Computed values

Ga2SeS2 in I41md was studied in r2SCAN+rVV10, where its formation energy per atom equals -0.77 eV per atom. Sr2Sc2Sn2O in I4/mmm was studied in r2SCAN, where its theoretical electronic band gap E_g with SOC included equals 0.00 eV. Sr2V3O8 in C2/m was studied in r2SCAN+U, where its shear elastic modulus equals 45.0 GPa, its modulus of elasticity equals 120 GPa, its Poisson ratio (ν) equals 0.33, its density equals 4.46 g/cc, its bulk modulus of elasticity equals 116 GPa and its universal anisotropy index A^U equals 0.87. Within r2SCAN+rVV10, Cs2MnPo2S6 in P63/mcm is found to have a convex hull distance ΔE_hull of 0.0 meV per atom, a cohesive energy of 3.31 eV per atom, a density of 4.72 g/cc and a formation energy E_f calculated with spin–orbit coupling (SOC) of -0.650 eV per atom. Within r2SCAN+rVV10, C8H6N6NiZn in C2/c is found to have a theoretical min. direct gap of 3.38 eV. Within r2SCAN+U, Ca2NbMoO6 in P21/c is found to have a Nb quadrupolar coupling constant C_Q (absolute value) of 14.3 MHz, a highest Nb NQR frequency of 2.29 MHz, a Mo-site V_zz of -1.06 ×10²¹ V/m², an EFG asymmetry parameter η at the Mo site of 0.85, a Mo quadrupolar coupling constant C_Q (absolute value) of 0.567 MHz and a highest Mo NQR frequency of 0.153 MHz. Within r2SCAN, a neutral Ga vacancy in HfGa2 in I41/amd (site 8e at 0 0.25 0.12, Ga-rich) is found to have a defect formation energy (no ionic relaxation) of 1.28 eV. Ca2Rh4IrB4 in Fmmm was studied in r2SCAN, where its width of the hyperbolic region equals 0.00 eV and its mean imaginary part of the interband dielectric function from 800 to 2500 nm equals 21.